Computed values

With r²SCAN+rVV10, we obtain for Sc6GeSe5 [C2/m, No. 12] a formation energy of -1.7 eV per atom.
Calculations on KNa9Tl3 [C2/m] with DFT (r2SCAN) yield a formation energy of -0.1 eV per atom.
Calculations on GdFe3(BO3)4 [R32, No. 155] with r²SCAN+U yield a formation energy of -2.5 eV per atom.
With r²SCAN+rVV10, we obtain for Sr2AgUS5 [Cmc2_1, No. 36] a formation energy of -1.7 eV per atom.